Within r2SCAN, a rhombohedral Hf4NaP5(0001) slab (space group R-3m) is found to have a surface energy σ of 0.7 J m-2.
Within r²SCAN+rVV10, monoclinic SnS (tin(II) sulfide) (space group P2_1/m) is found to have a ρ of 5.17 g/cm3, a decomposition energy (negative if stable) of 18 meV atom⁻¹ and an E_coh per atom of 3.78 eV per atom. In the lab, SnS (Pnma) shows a cohesive energy of 682 kJ/mol (heats of formation). In the lab, SnS (herzenbergite, Pnma) shows a density of 5.197 g/cm³ (calculated from cell, X-ray).
SrMgF4 (space group Cmcm) was studied in PBE0, where its computed smallest direct band-gap energy E_g,dir equals 9.37 eV, its ρ equals 3.76 g/cm3 and its decomposition energy (negative if stable) equals 57 meV atom⁻¹. In the lab, it shows a density of 3.9 g/cm³ (X-ray density, X-ray powder diffraction).
tetragonal BePt2Li (space group P4/mmm) was studied in r2SCAN, where its total magnetic moment per atom equals 0.0 μB/atom.
rhombohedral SrGeF6 (strontium hexafluorogermanate) (space group R-3m) was studied in r²SCAN+U ΔSCF, scaled to measurement, where its estimated lowest Eu²⁺ 4f→5d absorption energy equals 3.93 eV.
Within r2SCAN, tetragonal SnSrS2 (space group P4/mmm) is found to have a total magnetic moment per atom of 0.0 μB/atom.
Within r2SCAN, tetragonal PbHgTaSb (space group P4/nmm) is found to have a ρ of 10.75 g/cm3, a decomposition energy (negative if stable) of 84 meV atom⁻¹, an E_coh per atom of 3.46 eV per atom and a DOS at E_F of 0.57 per eV per atom.
monoclinic PaLu2S4 (space group P2/m) (spin-unpolarized) was studied in r2SCAN, where its modulus of rigidity (G) equals 47.5 GPa and its modulus of elasticity equals 119 GPa.
orthorhombic Mn6VGe6 (space group Immm) was studied in r2SCAN, where its ρ equals 7.47 g/cm3, its decomposition energy (negative if stable) equals 82 meV atom⁻¹, its E_coh per atom equals 3.75 eV per atom and its DOS at E_F equals 0.50 per eV per atom.
Within PBEsol, ScAlN2 (space group P3m1) (-1.2% biaxial strain in the (0001) plane) is found to have a strain energy E_s of 2.356 meV atom⁻¹ and a mean biaxial stress (tension positive) of -2.638 GPa.
orthorhombic CrScB4 (space group Pbam) was studied in r2SCAN, where its maximum on-site magnetic moment equals 1.43 μ_B, its saturation magnetisation μ_0M_s equals 0.00 T, its magnitude of the spin polarisation P at the Fermi energy equals 0.0 % and its energy gain of the FM state over the most stable alternative spin configuration equals -167 meV per magnetic atom.
hexagonal IrFe3HfSc (space group P6_3mc) was studied in PBE, where its total magnetic moment per atom equals 0.0 μB/atom.
Within r2SCAN, Ge3TeI2Br2 (space group P-3m1) is found to have an ε_inf of 9.72.
Within WC, tetragonal LiInO2 (lithium indium oxide) (space group I4_1/amd) (biaxial ε_∥ = -1%, (001) plane) is found to have a m_e* of 0.28 mₑ.
tetragonal Sn2AuLi2 (space group I4_1/amd) was studied in r²SCAN, for the best-conducting or the mean polarisation (remark: above a zero of ε1 at 1.93 eV that is too damped to count), where its energy of the first plasmon for the polarisation of highest conductivity or averaged over polarisations equals 12.26 eV.
orthorhombic AlLi3As2 (space group Ibam) was studied in r²SCAN, of the electrons alone, at long wavelengths, where its birefringence δ equals 0.328 and its refractive index n equals 2.760.
rhombohedral CrFe3O6 (space group R32) (transition: Néel) was studied in r²SCAN+U fit to orders, Monte Carlo, where its antiferromagnetic ordering temperature T_N by total-energy mapping equals 526 K.
Within r²SCAN+rVV10, Li4Ta2O5 (space group Pmma) is found to have a cell volume per atom of 10 A^3/atom.
Within r2SCAN, FeCoIrAl (space group F-43m) is found to have a maximum on-site magnetic moment of 3.22 μ_B, a saturation magnetisation μ_0M_s of 1.15 T, a magnitude of the spin polarisation P at the Fermi energy of 100 % and an energy gain of the FM state over the most stable alternative spin configuration of 224 meV per magnetic atom.
Within r2SCAN, monoclinic Au2Cs4O (space group C2/m) is found to have a ρ of 5.85 g/cm3, a decomposition energy (negative if stable) of 33 meV atom⁻¹ and an E_coh per atom of 2.45 eV per atom.
tetragonal MnRbCs2Cl6 (space group I4/m) was studied in r²SCAN+rVV10, where its computed smallest direct band-gap energy E_g,dir equals 0.77 eV.
Within r2SCAN, cubic SnSe (tin(II) selenide) (space group P2_13) is found to have a total magnetic moment per atom of 0.0 μB/atom.
Within r²SCAN+rVV10, Cs2NaBiCl6 (space group Fm-3m) is found to have a conduction-band density of states effective mass of 1.75 mₑ, a smallest principal value of the conduction-band effective mass tensor of 0.66 mₑ, a m*_e along the heaviest axis of 0.66 mₑ, a splitting between the lowest and next conduction bands at the conduction band minimum of 0.96 eV, a hole DOS mass of 8.86 mₑ and a smallest principal effective mass of holes of 2.81 mₑ.
orthorhombic Zn11Y3 (space group Immm) was studied in r2SCAN, where its ρ equals 6.71 g/cm3, its decomposition energy (negative if stable) equals -1 meV atom⁻¹, its E_coh per atom equals 2.42 eV per atom and its DOS at E_F equals 0.41 per eV per atom.